r²SCAN with HSE06 band edges run on Ba7Zr(BO3)6 (space group R-3), Be on B's site finished: zero-phonon line for electron capture in charge state 0 = 4.41 eV, Franck–Condon shift for electron capture at charge 0 = 1.35 eV, mean phonon energy E_ph for capture of an electron by the 0 charge state = 63 meV, lower limit of the Huang-Rhys parameter for electron capture at q = 0 = 21.6, classical electron capture barrier for charge state 0 = 1.73 eV, luminescence band maximum for radiative capture of an electron by the defect with charge 0 = 3.06 eV